Computed values

formula  space group  case  method  result
LaAgOTe  P4/nmm  -  r2SCAN meta-GGA  molar heat capacity at constant volume at 50 K 42.0 J/(mol K); molar heat capacity at constant volume at 100 K 67.6 J/(mol K); molar heat capacity at constant volume at 200 K 86.8 J/(mol K); molar heat capacity at constant volume at 298 K 93.2 J/(mol K); molar heat capacity at constant volume at 600 K 98.0 J/(mol K); molar heat capacity at constant volume at 1000 K 99.2 J/(mol K)
LaNiSn2  Cmcm  +0.8% biaxial strain in the (001) plane  PBEsol+DMFT  Sommerfeld constant 5.136 mJ/(mol K²)